Simulation summary

Compound & Space group & Method & Remark & Result \\
\hline
Ti$_2$NiTe$_5$ & P$\bar{3}$m1 & r²SCAN+rVV10 & - & magnetic moment per formula unit 0.10 μB \\
Ga3Al10O17 & R-3m & DFT-r2SCAN & the magnetic order is undecided & magnetic moment 1.00 μB/formula unit \\
MgNi6ZnN2 & Fm-3m & DFT-r2SCAN & - & net magnetic moment per formula unit 0.00 μB \\
B2 YIr & Pm-3m & r²SCANh & in its own antiferromagnetic order & magnetic moment 0.00 μB per formula unit \\
PdHgF$_6$ & R$\bar{3}$m & DFT (LDA) & - & total magnetic moment per formula unit 0.00 μB \\
RuSr$_3$O$_6$ & R$\bar{3}$ & DFT-r2SCAN & - & net magnetic moment per formula unit 2.0 μB \\
Al$_3$Li$_2$KSi$_2$O$_{10}$ & C2 & DFT-r2SCAN & - & magnetic moment per formula unit 0.00 μB \\
Mn$_6$GeSi & P4/mmm & DFT-r2SCAN & - & magnetic moment 2.2 μB/formula unit \\
InMgSm & P$\bar{6}$2m & DFT-r2SCAN & 4f moments left out & magnetic moment 0.00 μB/formula unit \\
Sn$_2$CuSrGe & I4mm & DFT-r2SCAN & - & net magnetic moment 0.00 μB/formula unit \\
V$_2$ScAgTe$_4$ & P2/m & DFT-r2SCAN & - & magnetic moment 0.00 μB/formula unit \\
CuVI$_2$H & P2/m & DFT-r2SCAN & - & total spin moment 0.00 μB per formula unit \\
Ar$_4$CsKTe & P$\bar{6}$m2 & DFT-r2SCAN & - & magnetic moment 0.00 μB per formula unit \\
Al$_2$CuPt$_2$CoTi$_2$ & P$\bar{4}$m2 & DFT-r2SCAN & - & net moment per formula unit 0.00 μB \\
Sn$_4$Ga$_7$InMg$_4$N$_{16}$ & I$\bar{4}$ & r²SCANh & - & magnetic moment per formula unit 0.00 μB \\
NbSnS$_2$ & P$\bar{3}$m1 & DFT-r2SCAN & - & total magnetic moment per formula unit 0.00 μB \\
NiCo$_2$Fe$_3$ & Cmmm & DFT-PBE & another spin order may be lower & magnetic moment 12.28 μB/formula unit \\
Y$_2$Si$_4$CN$_6$ & P6$_3$ & DFT-r2SCAN & - & total magnetic moment 0.00 μB per formula unit \\
Mn$_3$GeN$_2$ & P6$_3$/mmc & AM05+SOC & another spin order may be lower & magnetic moment per formula unit 9.30 μB \\
InZn$_3$Co$_{12}$N$_3$ & Amm2 & DFT-r2SCAN & - & net moment per formula unit 15.05 μB \\
MnSr$_2$Na$_2$Te$_4$ & P4$_2$/mmc & DFT-r2SCAN & - & total spin moment 0.00 μB/formula unit \\
FeCoNi & Imm2 & DFT-PBE & - & total spin moment 4.9 μB/formula unit \\
MoGe$_2$ & Pnma & r²SCAN+rVV10 & - & net magnetic moment 0.00 μB per formula unit \\
Rh$_5$Fe$_2$Ge & Pbam & DFT-r2SCAN & - & total spin moment per formula unit 9.98 μB \\